DFT results

Within r²SCAN, YMg3Pd2 in Immm, #71 is found to have an E_hull of 71 meV atom⁻¹, a cohesive energy E_c of 3.45 eV/atom, a DOS at the Fermi level of 0.46 per eV per atom, a Sommerfeld parameter γ from the bare DOS at E_F of 6.42 mJ/(mol K²) and a calculated density of 5.01 g/cm^3. Within r²SCAN, V2Pd9Te in P4/mmm, #123 is found to have an E_hull of 35 meV atom⁻¹, a cohesive energy E_c of 4.29 eV/atom, a DOS at the Fermi level of 0.57 per eV per atom, a Sommerfeld parameter γ from the bare DOS at E_F of 16.1 mJ/(mol K²), a calculated density of 10.72 g/cm^3 and an E_form (SOC) of -0.244 eV/atom. Within r²SCAN, CaRh6SbAs3 in P-6m2, #187 is found to have an E_hull of 36 meV atom⁻¹, a cohesive energy E_c of 4.84 eV/atom, a DOS at the Fermi level of 0.49 per eV per atom, a Sommerfeld parameter γ from the bare DOS at E_F of 12.6 mJ/(mol K²), a calculated density of 9.34 g/cm^3 and an E_form (SOC) of -0.667 eV/atom. Mg3In2 in R-3m was studied in r²SCAN, where its E_hull equals 53 meV atom⁻¹, its cohesive energy E_c equals 2.07 eV/atom, its DOS at the Fermi level equals 0.37 per eV per atom, its Sommerfeld parameter γ from the bare DOS at E_F equals 4.40 mJ/(mol K²) and its calculated density equals 4.32 g/cm^3.